First-principles data

At the LDA level, yttrium diselenide (Immm) shows a refractive index at a wavelength of 193 nm of 1.684 and an imaginary part of the refractive index at 193 nm of 2.196.
According to r²SCAN, In3Ga3PSb5 (Pmm2) (remark: doubtful) has a refractive index at a wavelength of 193 nm of 0.612.